First-principles data

1. tetragonal lanthanum dicarbide [I4/mmm, no. 139]: DFT (PBEsol) conventional cell volume (6 atoms) 98.81 Å³, volume per atom 16.47 Å³
2. Pd2In3 [P-3m1, no. 164]: revPBE cell volume V (Z = 1) 105.9 Å³, volume per atom 21.17 Å³
3. NiTi2V2N3 [P21/m, no. 11]: DFT (r2SCAN) unit cell volume (Z = 4) 320.3 Å³, volume per atom 10.01 Å³
4. CsMg2Hg2As3 [Pmmm, no. 47]: SevenNet-l3i5 (machine-learned potential) conventional cell volume (Z = 1) 225.7 Å³, volume per atom 28.21 Å³
5. wurtzite beryllium selenide [P63mc, no. 186]: DFT (r2SCAN) unit cell volume 69.07 Å³, number of atoms in the cell 4
6. ZrHf2Se6 [P-31m, no. 162]: r²SCAN+D3(BJ) cell volume V 227.2 Å³, number of formula units Z 1
7. Rb8Fe2O7 [P21/c, no. 14]: r²SCAN+U unit cell volume (Z = 2) 734.1 Å³, volume per atom 21.59 Å³
8. rock-salt CsH [Fm-3m]: r²SCANh unit cell volume 259.2 Å³, number of atoms in the cell 8, volume per atom 32.40 Å³